ScPdAuSn (F-43m) was studied in optB86b-vdW, where its cell volume equals 294.6 Å³ and its number of formula units Z equals 4.
Within DFT-PBEsol, ordered Ta1.5Nb0.5Ru3 (Amm2) is found to have a cell volume of 306.9 Å³ and a number of atoms in the cell of 20.
NiSi (P63/mmc) was studied in DFT-r2SCAN, where its cell volume equals 60.29 Å³ and its number of atoms in the cell equals 4.
Within DFT-r2SCAN, AcAu3Si (I4mm) is found to have a cell volume (Z = 2) of 219.1 Å³.
Within PET-OMat-S (machine-learned potential), Co3Ga2Al (P4/mmm) is found to have a cell volume of 71.06 Å³ and a number of formula units Z of 1.
Within rigid-ion Morse (force field), strontium zinc oxide (P3_121) is found to have a cell volume of 185.5 Å³ and a number of formula units Z of 3.
Within DFT-r2SCAN, LuPtGe3 (I4mm) is found to have a cell volume (Z = 2) of 191.1 Å³.
Within PET-OMAD-S (machine-learned potential), K2Ba3Sr2Ca (R3m) is found to have a cell volume (hexagonal axes) of 1372 Å³ and a number of formula units Z of 3.
Within DFT-r2SCAN, Co7Ni (P6_3/mmc) is found to have a cell volume (Z = 2) of 170.9 Å³.
Within WC, AlGaNAs (P3m1) is found to have a cell volume (4 atoms) of 65.48 Å³.
Within PET-OMAD-S (machine-learned potential), InAl4P4Sb (R3m) is found to have a cell volume (hexagonal axes) of 687.9 Å³, a number of formula units Z of 3 and a volume per atom of 22.93 Å³.
Within DFT-PBEsol, CuAgZnSiTe4 (C2) is found to have a cell volume (Z = 2) of 440.4 Å³ and a volume per atom of 27.52 Å³.
SnGe3Si2N8 (Pm) was studied in MACE-MPA-0 (machine-learned potential), where its cell volume equals 177.5 Å³, its number of atoms in the cell equals 14 and its volume per atom equals 12.68 Å³.
Within r2SCAN+D4, BiSbSe2S (C2/m) is found to have a cell volume (20 atoms) of 564.2 Å³.
Sc2InS4 (C2/m) was studied in DFT-r2SCAN, where its cell volume (Z = 4) equals 634.8 Å³.
ZrPt8 (I4/mmm) was studied in DFT-r2SCAN, where its cell volume equals 283.0 Å³ and its number of formula units Z equals 2.
Within DFT-PBE, LuYIr6BC3 (P-6m2) is found to have a cell volume (Z = 1) of 158.3 Å³.
SnSi3O8 (P3) was studied in DFT-HSE06, where its cell volume equals 212.0 Å³ and its number of formula units Z equals 1.
MnSe2 (P-3m1) was studied in vdW-DF-cx, where its cell volume (3 atoms) equals 60.29 Å³ and its volume per atom equals 20.10 Å³.
Within DFT-PBE, germanium nitride (I-43d) is found to have a cell volume (Z = 4) of 325.3 Å³ and a volume per atom of 11.62 Å³.
Within r2SCAN+rVV10, La2PbHO (I-4m2) is found to have a cell volume (10 atoms) of 219.1 Å³.
Within revPBE, Pb5S2I6 (C2/m) (remark: it relaxed far from the starting structure) is found to have a cell volume of 1163 Å³ and a number of formula units Z of 2.
KLaHf2O6 (P4/mmm) was studied in SevenNet-0 (machine-learned potential), where its cell volume (10 atoms) equals 140.5 Å³.
Within DFT-PBE, ZrTiN2 (P4/mmm) is found to have a cell volume of 43.87 Å³ and a number of formula units Z of 1.